Computed values

formula & space group & theory & remark & magnetic moment [μB per formula unit] \\
\hline
Tl2MnCl5Br & I4mm & r2SCAN+rVV10 & another spin order may be lower & 3.00 \\
tetragonal Y3CoZn2 & P4/mmm & PBEsol+SOC & - & 0.36 \\
MgAuGa & P-62m & r2SCAN+rVV10 & - & 0.00 \\
tetragonal MnFeF5 & P4/n & r2SCAN+U & - & 0.00 \\
orthorhombic CeAc2CuS5 & Cmc2_1 & r²SCAN & - & 0.97 \\
rhombohedral LuMgBC2 & R3m & r²SCAN & - & 0.00 \\
cubic MnCoPdSn & F-43m & r²SCAN & - & 5.89 \\
tetragonal NaHf2Ta2Al13Si & P4/nmm & GGA-PBEsol & - & 0.00 \\